DFT results

Task: estimate the TASK result for Br1 La1 O2 Sr1 (I4mm).
Answer: hole effective mass (harmonic mean over directions) 2.945 mₑ

Q: What does r2SCAN+U give for F5 K3 Np1 O2 (I41/amd)?
A: The on-site magnetic moment m_Np is 0.80 Bohr magnetons and the on-site magnetic moment m_O is -0.04 Bohr magnetons.

Task: estimate the HSE06 result for Ti5Ge (C2/m).
Answer: mean density of states in a window of roughly ±0.4 eV centred on E_F 0.688 states/eV per atom

Task: estimate the r2SCAN shifted to the HSE06 gap result for Fe1 Li1 Rb1 Se2 (I-4m2).
Answer: refractive index for 589 nm light polarised normal to the c axis 2.21 and refractive index n_c at 589 nm 2.09

Q: What does r2SCAN give for Cu2BeSiSe4 (I-42m) (at 600 K)?
A: The size of cubic forces relative to harmonic forces in per cent for classical thermal motion is 27, the four-phonon scattering as a percentage of all scattering of heat-carrying phonons is 22 and the percentage of lattice thermal conductivity from wave-like tunnelling is 5.

Q: What does r2SCAN give for the C 1s photoelectron line of C1 N4 Si2 (Aea2) (reference: graphite, in space group 194)?
A: The binding energy E_B (E_VBM = 0) is 285.81 eV, the core-level shift (CLS) is 1.41 eV, the initial-state BE shift is -0.07 eV and the final-state contribution to the core-level shift is 1.48 eV.

Q: What does r2SCAN+U+rVV10 give for Co2 Ni1 O6 (Cmce)?
A: The Néel point is 19 K, the mean-field ordering temperature is 65 K, the Curie–Weiss temperature is -82 K, the bandwidth of the spin-wave dispersion is 32 meV, the maximum magnon velocity is 9.0 km/s and the slowest magnon speed is 2.5 km/s.

Task: estimate the GFN1-xTB (tight binding) result for 2H-germanium (+2% uniaxial strain along [1-100], other dimensions held).
Answer: lowest ω_opt(Γ) (< 0 if imaginary) 50.61 cm⁻¹

Q: What does r2SCAN give for Al1 Cd1 Ir1 Sn1 (Cmc21)?
A: The V/N is 19.0 Å3/atom.

Task: estimate the r2SCAN result for Ta2NiZn3 (P63/mmc).
Answer: imaginary dielectric function ε_2 (interband only) at 0.5 eV 79, imaginary dielectric function ε_2 (interband only) at 0.75 eV 61, imaginary dielectric function ε_2 (interband only) at 1 eV 51, imaginary dielectric function ε_2 (interband only) at 1.25 eV 36, imaginary dielectric function ε_2 (interband only) at 1.5 eV 26 and imaginary dielectric function ε_2 (interband only) at 2 eV 18

Q: What does HSE06+SOC give for Bi1 In1 Te2 (R3m)?
A: The thermopower S (undoped, a direction, 600 K) is 34 μV K⁻¹, the thermopower S (undoped, a direction, 900 K) is 27 μV K⁻¹ and the Seebeck coefficient along c at zero doping and T = 900 K is -4 μV K⁻¹.

Task: estimate the r2SCAN result for Ce5 N6 Sm1 (C2/m).
Answer: average volume of cerium atoms by Bader partitioning 18.0 Å³, average volume of samarium atoms by Bader partitioning 16.8 Å³ and average volume of nitrogen atoms by Bader partitioning 14.8 Å³

Task: estimate the HSE06 result for lanthanum indate (LaInO3) (P63cm).
Answer: theoretical band gap 3.64 eV

Q: What does r2SCAN+U give for Cu2 Li2 O3 (P-1) (remark: the magnetic order is undecided)?
A: The magnetic moment is 0.00 μ_B/atom.

Q: What does r2SCAN+rVV10 shifted to the HSE06 gap give for Br4 Er4 Os1 (C2/c) (remark: 4f levels left out)?
A: The theoretical blueshift of the absorption onset from the bandgap is 0.21 eV, the energy at which direct absorption first reaches 10 per micrometre is 2.03 eV, the α at 589 nm (direct transitions only) is 12 per μm and the η_max of an ideal 0.5 μm thick solar cell (direct transitions only) is 27.6 %.

Task: estimate the HSE06 result for As1 Bi3 Te6 (R3m).
Answer: theoretical minimum vertical gap between the valence and conduction bands 0.65 eV, theoretical band gap in the presence of spin-orbit coupling 0.07 eV and theoretical smallest direct gap including spin–orbit coupling (SOC) 0.14 eV

Task: estimate the r2SCAN result for Ge1 O5 Pa1 Tl1 (C2/c).
Answer: average volume of thallium atoms by Bader partitioning 28.8 Å³, average volume of protactinium atoms by Bader partitioning 15.9 Å³, average volume of germanium atoms by Bader partitioning 8.3 Å³ and average volume of oxygen atoms by Bader partitioning 16.3 Å³

Task: estimate the r2SCAN+rVV10 with HSE06 band edges result for a Se vacancy in gallium selenide (GaSe) (P-6m2) (site 2g at 0 0 0.35).
Answer: emission linewidth at 300 K for hole capture by the -1 charge state 0.32 eV

Q: What does r2SCAN give for Ca2 Cu1 O6 Ta1 (P21/m)?
A: The magnetic moment is 0.00 μ_B/atom.

Task: estimate the r2SCAN result for As2 Ba1 Cu2 O8 (P-1).
Answer: ratio of bulk to shear moduli (K/G) 1.90, longitudinal wave velocity 4.34 km/s, sound velocity v_T (shear mode) 2.41 km/s, average acoustic velocity 2.69 km/s, Debye temperature T_D 326 K and κ_ph,min 0.85 W/(m·K)

Q: What does r2SCAN+rVV10 give for orthorhombic K2PtS2 (011) with an AlB2-type YbSi2 (10-11) overlayer?
A: The shortest interfacial contact distance is 3.08 Å and the interface dipole (ID) is 1.67 eV.

Q: What does HSE06 give for Ca1 Mg1 P2 Se6 (R3)?
A: The theoretical band gap is 3.08 eV.

Q: What does HSE06+SOC give for conduction-band electrons in Al5 Sb3 Te3 (Pmm2)?
A: The S at carrier concentration 1e+18 cm⁻³ and T = 600 K is -605 μV K⁻¹, the S at carrier concentration 1e+19 cm⁻³ and T = 600 K is -410 μV K⁻¹, the S at carrier concentration 1e+20 cm⁻³ and T = 600 K is -232 μV K⁻¹ and the S at carrier concentration 1e+21 cm⁻³ and T = 600 K is -94 μV K⁻¹.

Task: estimate the PBEsol result for Ag3 Zn1 (Fm-3m) (on the lattice of Li3Zn).
Answer: mean density of states in a window of roughly ±0.2 eV centred on E_F 0.274 states/eV per atom, average Fermi velocity 13.60 10⁵ m/s, second-order elastic constant C11 117.3 GPa, second-order elastic constant C12 123.1 GPa and second-order elastic constant C44 56.15 GPa

Q: What does PBEsol give for Cu2 Sn1 (Fm-3m)?
A: The mean density of states in a window of roughly ±0.2 eV centred on E_F is 0.381 states/eV per atom and the average Fermi velocity is 11.12 10⁵ m/s.

Task: estimate the r2SCAN+U result for CoFeO(PO4) (Pnma).
Answer: average on-site force constant of Co 175 N/m, average on-site force constant of Fe 261 N/m, average on-site force constant of P 989 N/m and average on-site force constant of O 317 N/m

Task: estimate the r2SCAN result for Pt1 S1 Sc2 (Cmcm).
Answer: average volume of scandium atoms by Bader partitioning 10.6 Å³, average volume of platinum atoms by Bader partitioning 27.6 Å³ and average volume of sulfur atoms by Bader partitioning 25.1 Å³

Task: estimate the r2SCAN+rVV10 result for Cl6 Cs1 K1 Pb1 (P312).
Answer: m* of holes parallel to the (001) plane 46 mₑ and hole effective mass along c 17 mₑ

Q: What does r2SCAN+rVV10 with HSE06 band edges give for interstitial Sb in Sb2Te3 (C2/m) (remark: further charges may be stable; From another starting structure this defect rearranged the whole cell, so a lower form exists, its energies are upper limits, and its levels may be wrong)?
A: The ZPL for capture of a valence-band hole (initial charge state +2) is 0.33 eV, the Franck–Condon shift for hole capture at charge +2 is 0.15 eV, the ⟨ħω⟩ (h⁺ capture, initial q = +2) is 10 meV, the S (Huang–Rhys, lower bound) for h⁺ capture at q = +2 is 15.3 and the classical activation energy for non-radiative capture of a hole by the defect with charge +2 is 0.05 eV.

Q: What does HSE06 give for Ga1 In4 P2 Sb3 (P1)?
A: The theoretical largest energy gap near the Fermi level is 0.276 eV and the theoretical energy gap between occupied and unoccupied states is 0.276 eV.

Task: estimate the r2SCAN+rVV10 with HSE06 band edges result for the monoclinic Ga2Se3 (010)/CsCl-type TlCl (110) heterojunction.
Answer: VBO (film − the substrate) 1.12 eV and CBO (film − the substrate) 0.91 eV

Task: estimate the PBEsol result for As1 Au2 P1 Se8 (C2).
Answer: E_f 0.02 eV atom⁻¹